the study of a defect in HSE06 (on r²SCAN+rVV10's structures) predicts that Ge_Ga in Mg2Ga2SeS4 in No. 164 has a depth of the defect donor level from the conduction band edge (HSE06 hybrid functional) of 0.71 eV, a HSE06 defect acceptor level above the VBM of 0.67 eV and a depth of the deepest CTL from the closest band edge (HSE06 hybrid functional) of 0.67 eV.